BaCuAsF in P4/nmm by DFT-r2SCAN → field gradient Vzz (Ba) -1.56 ×10²¹ V/m², field gradient's asymmetry (Ba) 0.00, quadrupole coupling size (Ba) 8.93 MHz, highest NQR line (Ba) 4.46 MHz, field gradient Vzz (Cu) -0.24 ×10²¹ V/m², field gradient's asymmetry (Cu) 0.00
monoclinic Co1 Cr1 K1 Se3 in P2₁/m, No. 11 by DFT-r2SCAN → field gradient Vzz (K) -1.07 ×10²¹ V/m², field gradient's asymmetry (K) 0.42, quadrupole coupling size (K) 1.57 MHz, highest NQR line (K) 0.806 MHz, field gradient Vzz (Co) -1.38 ×10²¹ V/m², field gradient's asymmetry (Co) 0.86
Y5AsP4 in Immm by DFT-r2SCAN → field gradient Vzz (As) -0.85 ×10²¹ V/m², field gradient's asymmetry (As) 0.37, quadrupole coupling size (As) 6.37 MHz, highest NQR line (As) 3.26 MHz
orthorhombic In1 Ni2 Sc1 in Pmma, No. 51 by DFT-r2SCAN → field gradient Vzz (Sc) 2.07 ×10²¹ V/m², field gradient's asymmetry (Sc) 0.39, quadrupole coupling size (Sc) 11.0 MHz, highest NQR line (Sc) 2.32 MHz, field gradient Vzz (In) 5.99 ×10²¹ V/m², field gradient's asymmetry (In) 0.45
monoclinic Pa1 Rb2 Te6 Y2 in C2/m, No. 12 by r2SCAN+rVV10 → field gradient Vzz (Rb) -3.03 ×10²¹ V/m², field gradient's asymmetry (Rb) 0.02, quadrupole coupling size (Rb) 9.77 MHz, highest NQR line (Rb) 4.89 MHz, field gradient Vzz (Y) 0.129 ×10²¹ V/m², field gradient's asymmetry (Y) 0.87
monoclinic Np1 O6 Ta1 in C2/m, No. 12 by DFT-r2SCAN → field gradient Vzz (Np) 2.88 ×10²¹ V/m², field gradient's asymmetry (Np) 0.21, field gradient Vzz (Ta) -0.94 ×10²¹ V/m², field gradient's asymmetry (Ta) 0.17, quadrupole coupling size (Ta) 72.0 MHz, highest NQR line (Ta) 15.4 MHz
BaPt2GaGe in I4mm by DFT-r2SCAN → field gradient Vzz (Ba) -12.1 ×10²¹ V/m², field gradient's asymmetry (Ba) 0.00, quadrupole coupling size (Ba) 68.8 MHz, highest NQR line (Ba) 34.4 MHz, field gradient Vzz (Ga) 4.99 ×10²¹ V/m², field gradient's asymmetry (Ga) 0.00
monoclinic MgPdCm₂O₆ in P2₁/c, No. 14 by DFT-r2SCAN → field gradient Vzz (Mg) -0.28 ×10²¹ V/m², field gradient's asymmetry (Mg) 0.75, quadrupole coupling size (Mg) 1.37 MHz, highest NQR line (Mg) 0.377 MHz
triclinic Bi1 Mn1 O5 V1 in P-1, No. 2 by r2SCAN+U → field gradient Vzz (Bi) -72.2 ×10²¹ V/m², field gradient's asymmetry (Bi) 0.31, quadrupole coupling size (Bi) 737 MHz, highest NQR line (Bi) 122 MHz, field gradient Vzz (Mn) 2.25 ×10²¹ V/m², field gradient's asymmetry (Mn) 0.22
hexagonal ordered Sr₀.₅Ca₀.₅As in P-62m, No. 189 by r2SCAN+rVV10 → field gradient Vzz (Sr) -1.33 ×10²¹ V/m², field gradient's asymmetry (Sr) 0.08, quadrupole coupling size (Sr) 9.83 MHz, highest NQR line (Sr) 1.64 MHz, field gradient Vzz (Ca) -0.94 ×10²¹ V/m², field gradient's asymmetry (Ca) 0.12
rhombohedral Ga2 Mg1 Rh2 Zn2 in R-3m, No. 166 by DFT-r2SCAN → field gradient Vzz (Zn) -4.03 ×10²¹ V/m², field gradient's asymmetry (Zn) 0.00, quadrupole coupling size (Zn) 11.9 MHz, highest NQR line (Zn) 3.56 MHz, field gradient Vzz (Ga) 9.60 ×10²¹ V/m², field gradient's asymmetry (Ga) 0.00
monoclinic Hg1 Rb2 S1 Te1 in P2₁/m, No. 11 by r2SCAN+rVV10 → field gradient Vzz (Te) 31.6 ×10²¹ V/m², field gradient's asymmetry (Te) 1, field gradient Vzz (S) 15.4 ×10²¹ V/m², field gradient's asymmetry (S) 0.28, quadrupole coupling size (S) 25.9 MHz, highest NQR line (S) 13.1 MHz